[r²SCAN + spin-orbit coupling] RbH3As4O12 (P1): r2SCAN gap with the coupling = 3.87 eV
[r²SCAN + spin-orbit coupling] C₁₃H₁₃ClN₄O₆ (P1̄, #2): r2SCAN gap with the coupling = 2.48 eV
[r²SCAN + spin-orbit coupling] ZnSeO₃ (Pnma, #62): r2SCAN gap with the coupling = 4.18 eV
[r²SCAN + spin-orbit coupling] C₁₀H₁₀N₂O (P1̄, #2): r2SCAN gap with the coupling = 2.89 eV
[r²SCAN + spin-orbit coupling] Ba2Zn3As2O2 (I4/mmm): r2SCAN gap with the coupling = 0.55 eV
[r²SCAN + spin-orbit coupling] YLa₃Se₆ (R3̄, #148): r2SCAN gap with the coupling = 2.62 eV
[r²SCAN + spin-orbit coupling] BiYCa₂O₆ (R3̄, #148): r2SCAN gap with the coupling = 2.95 eV
[r²SCAN + spin-orbit coupling] NiP2O7 (P-1): r2SCAN gap with the coupling = 0.85 eV
[r²SCAN + spin-orbit coupling] Ca2Sb2O5 (Pnma): r2SCAN gap with the coupling = 2.20 eV